optB88-vdW gives Ag$_9$AuIn$_2$ (space group Cmmm, #65) a volume of the conventional unit cell (Z = 2) of 442.4 Å³.
r2SCAN+U predicts that Ga$_2$Mn$_3$O$_{12}$Si$_3$ garnet has a unit cell volume of 1624 Å³ and a number of formula units Z of 8.
MACE-MPA-0 (machine-learned potential) gives CHfN$_4$W$_4$ (space group R3m, #160) a volume of the conventional unit cell (hexagonal axes) of 326.1 Å³, a number of atoms in the cell of 30 and a volume per atom of 10.87 Å³.
PBEsol gives Cs4STe (space group R-3m) (remark: doubtful: it relaxed to a cell whose proportions differ from the given one's by over 8%) a volume of the unit cell (hexagonal axes, 18 atoms) of 893.9 Å³.
PBEsol predicts that AuBi$_8$Sb (space group C222, #21) has a cell volume V of 624.8 Å³ and a number of formula units Z of 2.
LDA predicts that AgBrCaSe (space group R$\bar{3}$m, #166) has a volume of the conventional unit cell (hexagonal axes, Z = 6) of 589.2 Å³.
SevenNet-0 (machine-learned potential) predicts that ScHfPd4Si2 (space group Amm2) has a unit cell volume (Z = 2) of 258.7 Å³.
r²SCAN gives AsISr$_2$ (space group R$\bar{3}$m, #166) a unit-cell volume (hexagonal axes) of 434.1 Å³ and a number of formula units Z of 3.
MACE-MPA-0 (machine-learned potential) gives CuNi$_3$O$_{14}$V$_4$ (space group P1, #1) a volume of the unit cell (Z = 1) of 301.4 Å³.
r²SCAN predicts that LaSnZn (space group P$\bar{6}$m2, #187) has a cell volume V of 79.29 Å³, a number of atoms in the cell of 3 and a volume per atom of 26.43 Å³.
r²SCAN gives Mg3Y3Hg3TlIn2 (space group Imm2) a cell volume V of 569.4 Å³, a number of atoms in the cell of 24 and a volume per atom of 23.72 Å³.
PBE predicts that rock-salt rubidium bromide has a volume of the conventional unit cell (8 atoms) of 345.7 Å³ and a volume per atom of 43.21 Å³.
r2SCAN+rVV10 gives KLi4Br5 (space group P21) a conventional cell volume of 533.0 Å³ and a number of formula units Z of 2.
r²SCAN predicts that Cu$_2$PS$_4$ (space group I$\bar{4}$2m, #121) has a unit cell volume (14 atoms) of 272.7 Å³.
PET-OMAD-S (machine-learned potential) gives InGaSbAs (space group Pmm2) a cell volume V of 340.3 Å³, a number of formula units Z of 3 and a volume per atom of 28.36 Å³.
r2SCAN+D4 gives Pt$_3$V$_2$ (space group Pmm2, #25) a volume of the unit cell of 287.4 Å³ and a number of atoms in the cell of 20.
PET-OMat-S (machine-learned potential) predicts that GeZn (space group C2/m, #12) has a unit cell volume of 160.7 Å³ and a number of atoms in the cell of 8.
r²SCAN predicts that BaMnSc2S5 (space group Pbam) has a cell volume V of 810.7 Å³ and a number of atoms in the cell of 36.
optB86b-vdW gives AgSe$_2$Tl (space group P$\bar{3}$1m, #162) a unit-cell volume of 677.3 Å³ and a number of atoms in the cell of 24.
TM predicts that Cl$_2$F$_2$PdRb$_2$ (space group Pmm2, #25) has a conventional cell volume (Z = 1) of 173.3 Å³.
r²SCAN gives Au3IrOF4 (space group P-1) a cell volume of 275.9 Å³ and a number of formula units Z of 2.
rVV10 gives α-vanadium pentoxide a volume of the conventional unit cell (Z = 2) of 180.5 Å³.
r²SCAN predicts that Pb3ZrTi2O9 (space group Pmm2) has a conventional cell volume (Z = 1) of 203.4 Å³.
r²SCAN gives Al4Si13O32 (space group P1) a unit-cell volume of 681.6 Å³, a number of formula units Z of 1 and a volume per atom of 13.91 Å³.